Within r²SCAN, CoRhGe2 (Pmc21) is found to have a magnetic moment of 0.00 μB/formula unit.
CaPdGe3 (Pm-3n) was studied in r²SCAN, where its magnetic moment equals 0.00 μB/formula unit.
Na5VO4(SO4) (Pmn2_1) was studied in r²SCAN, where its magnetic moment equals 0.00 μB/formula unit.
Within BEEF-vdW, Mn3RuIn4Sn4 (P4) (remark: another spin order may be lower) is found to have a magnetic moment of 7.89 μB/formula unit.
HfNbVN3 (P312) was studied in HISS (remark: another spin order may be lower), where its magnetic moment equals 1.00 μB/formula unit.
Within r²SCAN+rVV10, ZnMoTeO6 (P2_12_12) is found to have a magnetic moment of 0.00 μB/formula unit.
TlAlO2 (R32) was studied in r²SCAN, where its magnetic moment equals 0.00 μB/formula unit.
Na4FeO3 (Cmc2_1) was studied in r²SCAN, where its magnetic moment equals 0.00 μB/formula unit.
Cd4ZnO5 (R3m) was studied in HSE06, where its magnetic moment equals 0.00 μB/formula unit.
Within r²SCAN, KZn4SbO7 (P6_3mc) is found to have a magnetic moment of 0.00 μB/formula unit.
TiWO5 (P2_1) was studied in r²SCAN+rVV10, where its magnetic moment equals 0.00 μB/formula unit.
BiAlO3 (Cc) was studied in r²SCAN, where its magnetic moment equals 0.00 μB/formula unit.
Mn2NiZnSb (P-6m2) was studied in r²SCAN, where its magnetic moment equals 7.94 μB/formula unit.
Within LDA, nickel(II) sulfate (Cmcm) (remark: in its own antiferromagnetic order) is found to have a magnetic moment of 0.00 μB/formula unit.
K2SrUCl8 (P2/m) was studied in r²SCAN+U, where its magnetic moment equals 2.00 μB/formula unit.
Within PBE0, RbAlMo2O8 (P-3m1) is found to have a magnetic moment of 0.00 μB/formula unit.